Calculated properties

crystal, symmetry, functional, remark, result
Hf1 N3 Ru2, P-3m1, PBE+rVV10L, -, conventional cell volume 61.39 Å³; number of formula units Z 1
Lu1 Y4, I4/m, rev-vdW-DF2, -, conventional cell volume 307.2 Å³; number of atoms in the cell 10
La2 O57 W19, P-1, r²SCAN, -, conventional cell volume 1059 Å³; number of formula units Z 1
Re1 Se1 Te1, F-43m, PBEsol, -, conventional cell volume 1051 Å³; number of atoms in the cell 48
Ag1 Ga1 Zr1, Amm2, PBEsol, doubtful: it relaxed to a cell whose proportions differ from the given one's by over 8%, conventional cell volume 106.6 Å³; number of atoms in the cell 6; volume per atom 17.77 Å³
Ag2 Ru2 Y2 Zr1, I4/mmm, r²SCAN, -, conventional cell volume 273.4 Å³; number of formula units Z 2; volume per atom 19.53 Å³
B1 LaSb, -, PBE, -, conventional cell volume (Z = 4) 280.5 Å³; volume per atom 35.06 Å³
Al2 Cd3 Se6, R3, LDA, -, "conventional cell volume (hexagonal axes, Z = 3) 868.6 Å³; volume per atom 26.32 Å³"